Computed values

## CsCrUO6(OH)·H2O (space group P21/c)
r2SCAN meta-GGA results
energy above hull: 0.0 meV/atom
cohesive energy: 4.90 eV/atom
density: 4.29 g/cm³
formation energy with spin-orbit coupling: -2.095 eV/atom